Computed values

At the AM05 level, ScAuSn [Pnma, #62] (remark: doubtful: it includes the strain energy of another functional's geometry) shows an energy relative to the P$\bar{6}$2m phase of 6.25 meV atom⁻¹.